Within r2SCAN meta-GGA, the (011) surface of monoclinic CuNb$_2$O$_6$ (space group No. 14) (O termination above O and O) is found to have a surface energy of 1.01 J/m².
Within rSCAN, tetragonal Y$_2$O$_2$Te (space group No. 139) (+1% biaxial strain in the (110) plane) is found to have a calculated band gap of 1.36 eV.